{"formula": "La6Mg23S", "sg": "Fm-3m", "xc": "r²SCAN", "wavelength (dip in reflectance) [nm]": 460, "reflectance (dip in reflectance) [%]": 57}
{"formula": "La2Zn4InSi3", "sg": "P-4m2", "xc": "r²SCAN", "wavelength (dip in reflectance) [nm]": 410, "reflectance (dip in reflectance) [%]": 55}
{"formula": "Au2InGaSe4", "sg": "I-4", "xc": "r2SCAN+rVV10", "wavelength (dip in reflectance) [nm]": 480, "reflectance (dip in reflectance) [%]": 25}
{"formula": "Fe2C", "sg": "Pnnm", "xc": "r²SCAN", "wavelength (dip in reflectance) [nm]": 440, "reflectance (dip in reflectance) [%]": 48}
{"formula": "Ta2NbRh", "sg": "Fm-3m", "xc": "r²SCAN", "wavelength (dip in reflectance) [nm]": 700, "reflectance (dip in reflectance) [%]": 57}
{"formula": "La8P3Te4S", "sg": "R-3m", "xc": "r2SCAN+rVV10", "wavelength (dip in reflectance) [nm]": 710, "reflectance (dip in reflectance) [%]": 10}
{"formula": "V5Mo4Pd", "sg": "P4/mmm", "xc": "r²SCAN", "wavelength (dip in reflectance) [nm]": 430, "reflectance (dip in reflectance) [%]": 55}
{"formula": "PrAlSi2", "sg": "P-3m1", "xc": "r²SCAN", "wavelength (dip in reflectance) [nm]": 410, "reflectance (dip in reflectance) [%]": 46}